According to r2SCAN with HSE06 band edges, a magnesium dopant on an indium site in InVO4 (indium orthovanadate) in Cmcm has an emission linewidth at 300 K for electron capture by the 0 charge state of 0.60 eV.